Calculated properties

formula	symmetry	case	theory	electronic specific heat coefficient C_el/T [mJ/(mol K²)]
CrAl	Imma, no. 74	(110) facet, 3.7 Å film	PBEsol+DMFT	7.424